DFT results

LDA run on RbScS2 in R-3m finished: formation enthalpy = -1.91 eV per atom
MACE-MPA-0 (machine-learned potential) run on rhombohedral Sc2InGaO6 in R3 finished: bulk modulus B_0 = 166 GPa
r²SCAN+rVV10 run on cubic LiAgPo in F-43m finished: elastic shear modulus = 11 GPa, E = 31 GPa
r²SCAN+rVV10 run on tetragonal Pa3Bi in I4/mmm finished: total magnetic moment per atom = 0.00 Bohr magnetons per atom